Computed values

the lead cadmium selenide PbCdSe₂ [R3m, #160] was studied in SevenNet-l3i5 (machine-learned potential), where its unit-cell volume (hexagonal axes, Z = 3) equals 418.5 Å³ and its volume per atom equals 34.87 Å³.